Computed values

| formula | symmetry | theory | result |
|---|---|---|---|
| Ba₂ZrSnO₆ | Fm-3m, no. 225 | DFT-r2SCAN | energy of the self-trapped electron level below the conduction band edge 1.89 eV; self-trapping energy E_ST for electrons 0.55 eV; energy gain from electron self-localization on a metal or metalloid atom 0.55 eV |
| SrAu2(SO4)4 | Fddd | DFT-r2SCAN | energy of the self-trapped electron level below the conduction band edge 1.86 eV; self-trapping energy E_ST for electrons 0.97 eV; depth of the small electron polaron state localised on gold 1.86 eV |